## Cu1 I2 O6 [P2₁/m]
r2SCAN+rVV10 results
unit cell volume: 252.9 Å³
number of formula units Z: 2
volume per atom: 14.05 Å³

## Al1 Mo2 N5 [P2/c]
r²SCAN results
conventional cell volume: 543.0 Å³
number of formula units Z: 4